compound & space group & method & result \\
\hline
TeOSe & P21/m & MACE-MPA-0+D3(BJ) (machine-learned potential) & conventional cell volume 128.9 Å³; number of formula units Z 2; volume per atom 21.48 Å³ \\
Zr4RuOs3Fe4Sn4 & P-43m & HISS & conventional cell volume (Z = 1) 251.4 Å³ \\